Simulation summary

Compound & Symmetry & Theory & Remark & Net magnetic moment per formula unit [μB] \\
\hline
V3Al9Ge & P63/mmc & PBE & - & 0.00 \\
lithium tetrahydridogallate & Cc & r²SCAN & - & 0.00 \\
Mg2Zr7Pt & P4/mmm & r²SCAN & the magnetic order is undecided & 1.47 \\
Hf2NiAg3 & P4mm & HSE06 & - & 0.39 \\